First-principles data

AsLi6P (space group P-6m2, no. 187)
functional: GGA-PBEsol
cell volume V: 120.1 Å³
number of atoms in the cell: 8

Ca2NF (space group P-3m1)
functional: PET-MAD-S 1.6+D3(BJ) (machine-learned potential)
cell volume V (Z = 1): 61.23 Å³

CoO5Sr3 (space group I4/mcm, no. 140)
functional: r²SCAN
cell volume V: 527.0 Å³
number of atoms in the cell: 36

C4H9NS3 (space group P2_12_12_1, no. 19)
functional: MACE-MPA-0+D3(BJ) (machine-learned potential)
remark: doubtful: it relaxed to a cell whose proportions differ from the given one's by over 8%
cell volume V (68 atoms): 792.9 Å³
volume per atom: 11.66 Å³

wurtzite AlP
functional: GGA-PBEsol
cell volume V (Z = 2): 81.72 Å³

Cl2CsSY (space group P4/mmm, no. 123)
functional: r2SCAN+rVV10
cell volume V: 150.8 Å³
number of formula units Z: 1

MoReS2Te2 (space group Cm, no. 8)
functional: PBE+D3(BJ)
cell volume V (12 atoms): 239.5 Å³
volume per atom: 19.96 Å³

MgMnO6Pr2 (space group R-3, no. 148)
functional: r2SCAN+U
cell volume V (hexagonal axes, 30 atoms): 344.7 Å³

Li2TeCl6 (space group P-31c)
functional: PET-OMat-S+D3(BJ) (machine-learned potential)
cell volume V (18 atoms): 414.6 Å³

MgZnO2 (space group Pmma)
functional: r2SCAN+D4
cell volume V: 150.8 Å³
number of formula units Z: 4

RbMnTe2 (space group I-4m2)
functional: PET-OMat-S (machine-learned potential)
cell volume V: 282.2 Å³
number of atoms in the cell: 8
volume per atom: 35.28 Å³

Nb3Ni (space group Pm-3n, no. 223)
functional: GGA-PBEsol
cell volume V (8 atoms): 127.4 Å³
volume per atom: 15.92 Å³

Al2Li4Os5Ta5 (space group I-42m, no. 121)
functional: GGA-PBE
cell volume V: 483.5 Å³
number of atoms in the cell: 32
volume per atom: 15.11 Å³

Pt2CuAl (space group Pmmm)
functional: PET-OMAD-S (machine-learned potential)
cell volume V (Z = 1): 54.44 Å³

Br6CeFr2Li (space group Fm-3m, no. 225)
functional: r2SCAN+U
cell volume V: 1455 Å³
number of formula units Z: 4

IrV7 (space group Im-3m, no. 229)
functional: PET-OMAD-S (machine-learned potential)
cell volume V (16 atoms): 207.5 Å³